| Compound | Space group | Theory | Result |
|---|---|---|---|
| MgCu$_2$SbS$_4$ | I$\bar{4}$2m | DFT (PBEsol) | C$_{33}$ 85.46 GPa; C$_{44}$ 4.95 GPa; Poisson's ratio (Hill) 0.432; v$_L$ (polycrystal) 4.544 km/s; transverse elastic wave velocity in the polycrystal 1.574 km/s; elastic Debye temperature θ$_D$ 193.6 K |
| orthorhombic BeSiN$_2$ | Pna2$_1$ | HSE06+D3 | C$_{33}$ 566 GPa; C$_{44}$ 171 GPa; C$_{66}$ 199 GPa |